Calculated properties

[DFT-r2SCAN] HfO2 (Pca21), La on Hf's site next to Mg on Hf's site (remark: the host may rearrange around La_Hf–Mg_Hf(+1)): (+1/0) thermodynamic transition level above the valence band edge = 0.00 eV
[DFT-r2SCAN] Ca2Zn3Ga4Ge (P-4m2, #115): Ge 4s PDOS per atom integrated over occupied states = 1.4, occupied Ge 4s band centre relative to EF = -8.88 eV, Ge 4p PDOS per atom integrated over occupied states = 3.0, occupied Ge 4p band centre relative to EF = -3.99 eV